DFT results

1. BiSrO$_3$ in No. 146, neutral Sr vacancy (VSr) (site 1 of 2), simulation box of 30 atoms: r2SCAN meta-GGA mean outward shift of the defect site's first shell of neighbours 0.276 Å, largest shift of a host atom 0.369 Å